Computed values

## Al2GaPAs2 in Imm2, +4.5% shear, axes [100] and [001]
PBEsol results
remark: without LO-TO splitting
highest zone-center phonon frequency: 424 cm⁻¹

## Na2B2Se7 in C2/c
r2SCAN results
electronic permittivity: 5.52
ionic permittivity: 6.05
refractive index: 2.35
birefringence: 0.640
reflectance below the gap: 0.162
electronic polarisability: 37.9 Å³ per formula unit

## AgAuSe4 in P2/c
r2SCAN results
mean phonon frequency (Ag): 72 cm-1
mean phonon frequency (Au): 106 cm-1
mean phonon frequency (Se): 148 cm-1

## AuGaCl5 in C2/c
r2SCAN+rVV10 results
reflectance (450 nm): 8 %
reflectance (550 nm): 9 %
reflectance (633 nm): 17 %
reflectance (650 nm): 19 %

## Ca3SiSe5 in Pnma
r2SCAN results
volume: 25.7 Å³ per atom

## Hf2Ni in Fd-3m
r2SCAN results
net magnetic moment: 0.00 μB per atom

## Ti2Ga3 in P4/m
r2SCAN results
mean phonon frequency (Ti): 230 cm-1
mean phonon frequency (Ga): 161 cm-1

## Ta3N5 in Cmcm, iron replacing tantalum (Fe(Ta)), Wyckoff position 8f (0, 0.13, 0.56), chemical potentials set by the host's decomposition products
r2SCAN with HSE06 band edges results
remark: further charges may be stable
formation energy with Fermi level in mid gap: 3.86 eV

## Ti6TaRh5 in Immm
r2SCAN results
field gradient Vzz (Ta): -2.93 ×10²¹ V/m²
field gradient's asymmetry (Ta): 0.18
quadrupole coupling size (Ta): 225 MHz
highest NQR line (Ta): 48.0 MHz

## La2TiRh4Si3 in C222, gallium replacing silicon (Ga(Si)) (5-fold site), 1/9 substitution
vdW-DF2 results
density of states within about 0.4 eV of the Fermi level: 0.715 states/eV per atom

## Ti8Fe6IrRh in I4/mmm
PBEsol results
volume: 13.0 Å³ per atom

## LaCuZn11 in C2/m
r2SCAN results
states at the Fermi level per eV per atom of its element (La 5d): 0.70
states at the Fermi level per eV per atom of its element (La 4f): 0.078
states at the Fermi level per eV per atom of its element (Cu 3d): 0.070
states at the Fermi level per eV per atom of its element (Zn 3d): 0.006